Computed values

* GaScSi$_{2}$O$_{7}$ [C2, #5]: r2SCAN meta-GGA cell volume 238.2 Å³, number of formula units Z 2
* α-TeO$_{2}$: AM05 cell volume (Z = 4) 180.2 Å³, volume per atom 15.02 Å³
* Ag-Au-Sn compound Ag$_{2}$Au$_{3}$Sn [C2, #5]: DFT (PBEsol) cell volume (12 atoms) 212.9 Å³, volume per atom 17.74 Å³
* GaSc$_{3}$O$_{6}$ (gallium scandium oxide) [R3, #146]: r2SCAN meta-GGA cell volume (hexagonal axes, Z = 3) 334.4 Å³, volume per atom 11.15 Å³